DFT results

At the DFT-PBEsol level, Tl4MnSnF12 [R-3m, No. 166] (+1% equibiaxial strain in (0001), other strain components zero) (remark: doubtful) shows a me* of 7.95 m₀.
At the r2SCAN+U level, CaPbMn2F8 [Cmmm, No. 65] shows a me* of 1.10 m₀.
According to rSCAN, RbO [Immm] has a me* of 0.67 m₀.
According to r2SCAN+rVV10, potassium μ-oxo-bis(pentachlororuthenate(IV)) (K4Ru2OCl10) [I4/mmm, No. 139] has a me* of 18.00 m₀.
At the r2SCAN+U+rVV10 level, MnGaICl4 [C2/m, No. 12] shows a me* of 0.60 m₀.
According to WC, theta-Al2O3 [C2/m] (+1.12% shear strain between [100] and [010]) (remark: doubtful: the differences between the cells may be largely numerical noise or rounding) has a me* of 0.38 m₀.
At the DFT-r2SCAN level, SnMg3SeTe3 [Pmm2, No. 25] shows a me* of 0.49 m₀.
At the r2SCAN+rVV10 level, FrTaCl6 [C2/c, No. 15] shows a me* of 4.00 m₀.
At the DFT-r2SCAN level, C2MgN2Se2 [P21/c, No. 14] shows a me* of 1.25 m₀.
At the r2SCAN+U level, SrMn3(AsO4)3 [Imma, No. 74] shows a me* of 1.10 m₀.
At the AM05 level, TlCu7O4 [C2/m, No. 12] shows a me* of 0.20 m₀.
According to rVV10, Sn2PtS6 [C2/m, No. 12] (remark: doubtful) has a me* of 0.44 m₀.
At the DFT-PBEsol level, aluminum sulfide (Al2S3) [I41md, No. 109] shows a me* of 0.41 m₀.
According to r2SCAN+rVV10, C20H26N4O6S2 [P-1, No. 2] has a me* of 1.30 m₀.
At the HISS+SOC level, CsK2BiF6 [R3, No. 146] shows a me* of 1.88 m₀.
According to DFT-HSE06, Rb2CuBr3Cl [Amm2, No. 38] (remark: not the ground state; doubtful) has a me* of 1.41 m₀.